{"formula": "C10H9N3", "sg": "P-1", "xc": "r2SCAN+rVV10", "unit cell volume [Å³]": 425.0, "number of atoms in the cell": 44}
{"formula": "Ti6PdPt", "sg": "Pm-3", "xc": "PET-OMat-S (machine-learned potential)", "volume of the conventional unit cell [Å³]": 128.7, "number of formula units Z": 1}
{"formula": "Mg4AsBr3Cl2", "sg": "P-62m", "xc": "SCAN", "unit cell volume [Å³]": 262.1, "number of formula units Z": 1, "volume per atom [Å³]": 26.21}
{"formula": "YV2Ru3", "sg": "P4/mmm", "xc": "MACE-MPA-0 (machine-learned potential)", "volume of the conventional unit cell (Z = 1) [Å³]": 94.76}
{"formula": "RuWO4", "sg": "Pnc2", "xc": "r2SCAN+U", "cell volume V (Z = 2) [Å³]": 126.7}
{"formula": "In2AsP", "sg": "Cm", "xc": "PET-OMat-S (machine-learned potential)", "cell volume [Å³]": 448.4, "number of atoms in the cell": 16, "volume per atom [Å³]": 28.03}
{"formula": "Ti3Ag", "sg": "Pm-3n", "xc": "LAK", "cell volume V (8 atoms) [Å³]": 140.8}
{"formula": "Hf2CAs", "sg": "P6_3/mmc", "xc": "optPBE-vdW", "unit cell volume (Z = 2) [Å³]": 128.9, "volume per atom [Å³]": 16.11}
{"formula": "MgAl", "sg": "R-3m", "xc": "PBE", "cell volume (hexagonal axes) [Å³]": 117.3, "number of formula units Z": 3, "volume per atom [Å³]": 19.56}
{"formula": "Al2BiSbTe4", "sg": "P2/m", "xc": "LDA", "cell volume V [Å³]": 216.9, "number of atoms in the cell": 8, "volume per atom [Å³]": 27.12}
{"formula": "In2SnCl2Br2", "sg": "C2/m", "xc": "r2SCAN+rVV10", "unit cell volume [Å³]": 443.1, "number of atoms in the cell": 14}
{"formula": "tetrafluorobenzene (C6H2F4)", "sg": "P2_1/c", "xc": "r2SCAN+D4", "unit cell volume (Z = 2) [Å³]": 262.3}